Computed values

| Crystal | Symmetry | Theory | Free path beyond which half of the heat is carried at 300 K by the Boltzmann equation in r2SCAN+U [nm] | Share of the heat-carrying phonons' scattering that is by four-phonon collisions at 300 K by the Boltzmann equation in r2SCAN+U [%] | Rise in the lattice thermal conductivity in r2SCAN+U at 300 K with one isotope of each element [%] |
|---|---|---|---|---|---|
| Mn1 O3 Zr1 | R3c | r2SCAN+U | 47.8 | 7.2 | 0.35 |